DFT results

crystal, symmetry, method, remark, result
SnO₂, Fd3̄m, r2SCAN, -, unit cell volume (48 atoms) 715.5 Å³
SrCa4CdSe6, C2/m, HISS+SOC, -, conventional cell volume (Z = 2) 632.8 Å³
antiperovskite Sc₃InN, Pm3̄m, r2SCAN, -, unit cell volume 88.55 Å³; number of atoms in the cell 5
Y₂Cu₂In, P4/mbm, r2SCAN, -, unit-cell volume (10 atoms) 210.8 Å³; volume per atom 21.08 Å³
TcO₂, P4₂/mnm, PBEsol, -, cell volume 62.21 Å³; number of formula units Z 2
Ti₄TaPd₃, P4/mmm, r2SCAN+SOC, -, unit cell volume (8 atoms) 127.9 Å³; volume per atom 15.99 Å³
γ''-NbNi₃, -, PBE, -, conventional cell volume (Z = 2) 99.05 Å³; volume per atom 12.38 Å³
trigonal Se, -, PET-MAD-S 1.6+D3(BJ) (machine-learned potential), doubtful: it relaxed to a cell whose proportions differ from the given one's by over 8%, unit cell volume (3 atoms) 82.71 Å³
HfTa₃, Cmmm, CHGNet 0.3.0 (machine-learned potential), -, unit-cell volume (8 atoms) 154.2 Å³
CsInZnF6, P312, r2SCAN, -, conventional cell volume (9 atoms) 172.7 Å³; volume per atom 19.19 Å³
rock salt GaTe, Fm3̄m, r2SCAN, -, volume of the unit cell 201.3 Å³; number of formula units Z 4
LaPt, Cmcm, r2SCAN+rVV10, -, unit-cell volume 199.1 Å³; number of atoms in the cell 8; volume per atom 24.89 Å³
La₂NiN₂, I4/mmm, r2SCAN, -, conventional cell volume (10 atoms) 170.3 Å³
WP, I41md, PBE, -, cell volume V (8 atoms) 116.9 Å³; volume per atom 14.61 Å³
pyrochlore Nd₂Zr₂O₇, -, rVV10, -, unit cell volume 1261 Å³; number of atoms in the cell 88
tetragonal YC2, I4/mmm, r2SCAN+SOC, -, volume of the unit cell 83.56 Å³; number of formula units Z 2; volume per atom 13.93 Å³